Computed values

| Compound | Space group | Theory | Remark | Result |
|---|---|---|---|---|
| C16H20FeLiN | P-1 | r2SCAN+rVV10 shifted to the HSE06 gap | - | direct absorption onset at α = 1 μm⁻¹ 4.76 eV; computed energy difference ΔE (absorption onset minus band gap) 0.04 eV; direct absorption onset at α = 10 μm⁻¹ 6.18 eV; absorption coefficient at 589 nm from direct transitions 0.00 per μm; theoretical maximum power conversion efficiency of a 0.5 μm thick solar cell from direct absorption 0.0 % |
| ordered GeSe0.5S1.5 | Cm | r2SCAN+rVV10 shifted to the HSE06 gap | - | direct absorption onset at α = 1 μm⁻¹ 3.32 eV; computed energy difference ΔE (absorption onset minus band gap) 0.66 eV; direct absorption onset at α = 10 μm⁻¹ 3.84 eV; absorption coefficient at 589 nm from direct transitions 0.00 per μm; theoretical maximum power conversion efficiency of a 0.5 μm thick solar cell from direct absorption 2.0 % |
| CoCuBaF6 | C2 | r2SCAN+U shifted to the HSE06 gap | - | direct absorption onset at α = 1 μm⁻¹ 3.56 eV; computed energy difference ΔE (absorption onset minus band gap) 0.00 eV; absorption coefficient at 589 nm from direct transitions 0.00 per μm; theoretical maximum power conversion efficiency of a 0.5 μm thick solar cell from direct absorption 0.8 % |
| TcNaRbCl6 | P-31c | r2SCAN+rVV10 shifted to the HSE06 gap | - | direct absorption onset at α = 1 μm⁻¹ 3.50 eV; computed energy difference ΔE (absorption onset minus band gap) 0.12 eV; direct absorption onset at α = 10 μm⁻¹ 4.40 eV; absorption coefficient at 589 nm from direct transitions 0.00 per μm; theoretical maximum power conversion efficiency of a 0.5 μm thick solar cell from direct absorption 0.9 % |
| C9H14F5PSe | P-1 | r2SCAN+rVV10 shifted to the HSE06 gap | - | direct absorption onset at α = 1 μm⁻¹ 3.97 eV; computed energy difference ΔE (absorption onset minus band gap) 0.03 eV; direct absorption onset at α = 10 μm⁻¹ 5.48 eV; absorption coefficient at 589 nm from direct transitions 0.00 per μm; theoretical maximum power conversion efficiency of a 0.5 μm thick solar cell from direct absorption 0.0 % |
| Hg3SeO10Te2 | P21 | r2SCAN+rVV10 shifted to the HSE06 gap | - | direct absorption onset at α = 1 μm⁻¹ 3.67 eV; computed energy difference ΔE (absorption onset minus band gap) 0.02 eV; direct absorption onset at α = 10 μm⁻¹ 4.06 eV; absorption coefficient at 589 nm from direct transitions 0.00 per μm; theoretical maximum power conversion efficiency of a 0.5 μm thick solar cell from direct absorption 0.6 % |
| PdCs2Br3Cl | Amm2 | r2SCAN+rVV10 shifted to the HSE06 gap | - | direct absorption onset at α = 1 μm⁻¹ 3.68 eV; computed energy difference ΔE (absorption onset minus band gap) 0.82 eV; direct absorption onset at α = 10 μm⁻¹ 3.91 eV; absorption coefficient at 589 nm from direct transitions 0.00 per μm; theoretical maximum power conversion efficiency of a 0.5 μm thick solar cell from direct absorption 1.0 % |
| C13H11F6N4P | P21/m | r2SCAN+rVV10 shifted to the HSE06 gap | - | direct absorption onset at α = 1 μm⁻¹ 4.38 eV; computed energy difference ΔE (absorption onset minus band gap) 0.02 eV; direct absorption onset at α = 10 μm⁻¹ 4.39 eV; absorption coefficient at 589 nm from direct transitions 0.00 per μm; theoretical maximum power conversion efficiency of a 0.5 μm thick solar cell from direct absorption 0.0 % |
| KYGe2Cl8 | P-1 | r2SCAN+rVV10 shifted to the HSE06 gap | - | direct absorption onset at α = 1 μm⁻¹ 4.59 eV; computed energy difference ΔE (absorption onset minus band gap) 0.12 eV; direct absorption onset at α = 10 μm⁻¹ 4.66 eV; absorption coefficient at 589 nm from direct transitions 0.00 per μm; theoretical maximum power conversion efficiency of a 0.5 μm thick solar cell from direct absorption 0.0 % |
| C11H14N3O5P | P-1 | r2SCAN+rVV10 shifted to the HSE06 gap | - | direct absorption onset at α = 1 μm⁻¹ 5.19 eV; computed energy difference ΔE (absorption onset minus band gap) 0.04 eV; direct absorption onset at α = 10 μm⁻¹ 5.66 eV; absorption coefficient at 589 nm from direct transitions 0.00 per μm; theoretical maximum power conversion efficiency of a 0.5 μm thick solar cell from direct absorption 0.0 % |
| KSnF3 | P-1 | r2SCAN shifted to the HSE06 gap | - | direct absorption onset at α = 1 μm⁻¹ 4.63 eV; computed energy difference ΔE (absorption onset minus band gap) 0.34 eV; direct absorption onset at α = 10 μm⁻¹ 4.87 eV; absorption coefficient at 589 nm from direct transitions 0.00 per μm; theoretical maximum power conversion efficiency of a 0.5 μm thick solar cell from direct absorption 0.0 % |
| YAg2KBr6 | R3 | r2SCAN+rVV10 shifted to the HSE06 gap | - | direct absorption onset at α = 1 μm⁻¹ 4.21 eV; computed energy difference ΔE (absorption onset minus band gap) 0.79 eV; direct absorption onset at α = 10 μm⁻¹ 4.40 eV; absorption coefficient at 589 nm from direct transitions 0.00 per μm; theoretical maximum power conversion efficiency of a 0.5 μm thick solar cell from direct absorption 0.1 % |
| WOF4 | I4 | r2SCAN+rVV10 shifted to the HSE06 gap | - | direct absorption onset at α = 1 μm⁻¹ 6.48 eV; computed energy difference ΔE (absorption onset minus band gap) 0.18 eV; direct absorption onset at α = 10 μm⁻¹ 7.09 eV; absorption coefficient at 589 nm from direct transitions 0.00 per μm; theoretical maximum power conversion efficiency of a 0.5 μm thick solar cell from direct absorption 0.0 % |
| TaBaLiS4 | P21/m | r2SCAN+rVV10 shifted to the HSE06 gap | - | direct absorption onset at α = 1 μm⁻¹ 3.48 eV; computed energy difference ΔE (absorption onset minus band gap) 0.42 eV; direct absorption onset at α = 10 μm⁻¹ 3.61 eV; absorption coefficient at 589 nm from direct transitions 0.00 per μm; theoretical maximum power conversion efficiency of a 0.5 μm thick solar cell from direct absorption 1.6 % |
| Sr6N3HCl2 | P-3m1 | r2SCAN shifted to the HSE06 gap | - | direct absorption onset at α = 1 μm⁻¹ 2.93 eV; computed energy difference ΔE (absorption onset minus band gap) 0.03 eV; direct absorption onset at α = 10 μm⁻¹ 3.45 eV; absorption coefficient at 589 nm from direct transitions 0.00 per μm; theoretical maximum power conversion efficiency of a 0.5 μm thick solar cell from direct absorption 5.5 % |
| Na4K2Ge2O7 | P21 | r2SCAN shifted to the HSE06 gap | - | direct absorption onset at α = 1 μm⁻¹ 5.14 eV; computed energy difference ΔE (absorption onset minus band gap) 0.27 eV; direct absorption onset at α = 10 μm⁻¹ 5.73 eV; absorption coefficient at 589 nm from direct transitions 0.00 per μm; theoretical maximum power conversion efficiency of a 0.5 μm thick solar cell from direct absorption 0.0 % |
| PtSeO3 | P21/m | r2SCAN+rVV10 shifted to the HSE06 gap | - | direct absorption onset at α = 1 μm⁻¹ 3.55 eV; computed energy difference ΔE (absorption onset minus band gap) 0.25 eV; direct absorption onset at α = 10 μm⁻¹ 4.15 eV; absorption coefficient at 589 nm from direct transitions 0.00 per μm; theoretical maximum power conversion efficiency of a 0.5 μm thick solar cell from direct absorption 1.0 % |
| Ho2CeRb3S6 | C2/m | r2SCAN+rVV10 shifted to the HSE06 gap | 4f levels left out | direct absorption onset at α = 1 μm⁻¹ 3.16 eV; computed energy difference ΔE (absorption onset minus band gap) 0.23 eV; direct absorption onset at α = 10 μm⁻¹ 5.45 eV; absorption coefficient at 589 nm from direct transitions 0.00 per μm; theoretical maximum power conversion efficiency of a 0.5 μm thick solar cell from direct absorption 2.6 % |
| C10H16N2S4 | P-1 | r2SCAN+rVV10 shifted to the HSE06 gap | - | direct absorption onset at α = 1 μm⁻¹ 4.08 eV; computed energy difference ΔE (absorption onset minus band gap) 0.06 eV; direct absorption onset at α = 10 μm⁻¹ 4.52 eV; absorption coefficient at 589 nm from direct transitions 0.00 per μm; theoretical maximum power conversion efficiency of a 0.5 μm thick solar cell from direct absorption 0.0 % |
| KBa2IO6 | R-3 | r2SCAN shifted to the HSE06 gap | - | direct absorption onset at α = 1 μm⁻¹ 5.40 eV; computed energy difference ΔE (absorption onset minus band gap) 0.57 eV; direct absorption onset at α = 10 μm⁻¹ 6.26 eV; absorption coefficient at 589 nm from direct transitions 0.00 per μm; theoretical maximum power conversion efficiency of a 0.5 μm thick solar cell from direct absorption 0.0 % |
| AlBa4SbO8 | Cmmm | r2SCAN shifted to the HSE06 gap | - | direct absorption onset at α = 1 μm⁻¹ 4.66 eV; computed energy difference ΔE (absorption onset minus band gap) 0.23 eV; direct absorption onset at α = 10 μm⁻¹ 5.29 eV; absorption coefficient at 589 nm from direct transitions 0.00 per μm; theoretical maximum power conversion efficiency of a 0.5 μm thick solar cell from direct absorption 0.0 % |
| double perovskite PtCoLa2O6 | - | r2SCAN+U shifted to the HSE06 gap | - | direct absorption onset at α = 1 μm⁻¹ 3.57 eV; computed energy difference ΔE (absorption onset minus band gap) 0.30 eV; direct absorption onset at α = 10 μm⁻¹ 3.77 eV; absorption coefficient at 589 nm from direct transitions 0.00 per μm; theoretical maximum power conversion efficiency of a 0.5 μm thick solar cell from direct absorption 1.0 % |
| SnGe4O9 | C2 | r2SCAN shifted to the HSE06 gap | - | direct absorption onset at α = 1 μm⁻¹ 4.79 eV; computed energy difference ΔE (absorption onset minus band gap) 0.12 eV; direct absorption onset at α = 10 μm⁻¹ 4.85 eV; absorption coefficient at 589 nm from direct transitions 0.00 per μm; theoretical maximum power conversion efficiency of a 0.5 μm thick solar cell from direct absorption 0.0 % |
| TcMg2O4 | Imm2 | r2SCAN shifted to the HSE06 gap | - | direct absorption onset at α = 1 μm⁻¹ 3.30 eV; computed energy difference ΔE (absorption onset minus band gap) 0.16 eV; direct absorption onset at α = 10 μm⁻¹ 3.67 eV; absorption coefficient at 589 nm from direct transitions 0.00 per μm; theoretical maximum power conversion efficiency of a 0.5 μm thick solar cell from direct absorption 2.2 % |
| VRb2F4 | I4/mmm | r2SCAN+U shifted to the HSE06 gap | - | direct absorption onset at α = 1 μm⁻¹ 5.43 eV; computed energy difference ΔE (absorption onset minus band gap) 2.12 eV; direct absorption onset at α = 10 μm⁻¹ 5.83 eV; absorption coefficient at 589 nm from direct transitions 0.00 per μm; theoretical maximum power conversion efficiency of a 0.5 μm thick solar cell from direct absorption 0.0 % |
| LaCsGe2Br8 | P-1 | r2SCAN+rVV10 shifted to the HSE06 gap | - | direct absorption onset at α = 1 μm⁻¹ 3.90 eV; computed energy difference ΔE (absorption onset minus band gap) 0.20 eV; direct absorption onset at α = 10 μm⁻¹ 4.01 eV; absorption coefficient at 589 nm from direct transitions 0.00 per μm; theoretical maximum power conversion efficiency of a 0.5 μm thick solar cell from direct absorption 0.1 % |
| Rb3BO3 | P21/c | r2SCAN shifted to the HSE06 gap | - | direct absorption onset at α = 1 μm⁻¹ 5.21 eV; computed energy difference ΔE (absorption onset minus band gap) 1.02 eV; direct absorption onset at α = 10 μm⁻¹ 5.88 eV; absorption coefficient at 589 nm from direct transitions 0.00 per μm; theoretical maximum power conversion efficiency of a 0.5 μm thick solar cell from direct absorption 0.0 % |
| BiPbAgCl6 | P-31c | r2SCAN+rVV10 shifted to the HSE06 gap | - | direct absorption onset at α = 1 μm⁻¹ 3.76 eV; computed energy difference ΔE (absorption onset minus band gap) 0.06 eV; direct absorption onset at α = 10 μm⁻¹ 3.85 eV; absorption coefficient at 589 nm from direct transitions 0.00 per μm; theoretical maximum power conversion efficiency of a 0.5 μm thick solar cell from direct absorption 0.4 % |
| BaS2H2 | Pnma | r2SCAN shifted to the HSE06 gap | - | direct absorption onset at α = 1 μm⁻¹ 4.77 eV; computed energy difference ΔE (absorption onset minus band gap) 0.31 eV; direct absorption onset at α = 10 μm⁻¹ 5.23 eV; absorption coefficient at 589 nm from direct transitions 0.00 per μm; theoretical maximum power conversion efficiency of a 0.5 μm thick solar cell from direct absorption 0.0 % |
| LiO3 | Imm2 | r2SCAN shifted to the HSE06 gap | - | direct absorption onset at α = 1 μm⁻¹ 3.36 eV; computed energy difference ΔE (absorption onset minus band gap) 0.18 eV; direct absorption onset at α = 10 μm⁻¹ 3.36 eV; absorption coefficient at 589 nm from direct transitions 0.00 per μm; theoretical maximum power conversion efficiency of a 0.5 μm thick solar cell from direct absorption 1.8 % |
| Na3MnSiO7C | P21/m | r2SCAN+U shifted to the HSE06 gap | - | direct absorption onset at α = 1 μm⁻¹ 3.55 eV; computed energy difference ΔE (absorption onset minus band gap) 0.19 eV; direct absorption onset at α = 10 μm⁻¹ 4.42 eV; absorption coefficient at 589 nm from direct transitions 0.00 per μm; theoretical maximum power conversion efficiency of a 0.5 μm thick solar cell from direct absorption 1.0 % |
| GaBa2O3F | P4/nmm | r2SCAN shifted to the HSE06 gap | - | direct absorption onset at α = 1 μm⁻¹ 4.35 eV; computed energy difference ΔE (absorption onset minus band gap) 0.53 eV; direct absorption onset at α = 10 μm⁻¹ 5.78 eV; absorption coefficient at 589 nm from direct transitions 0.00 per μm; theoretical maximum power conversion efficiency of a 0.5 μm thick solar cell from direct absorption 0.0 % |